DFT results

BaSiO3 (space group R-3m) / r2SCAN / STH level depth 1.99 eV / self-trapping energy E_ST of a hole 0.56 eV / depth of the self-trapped hole level on O 1.99 eV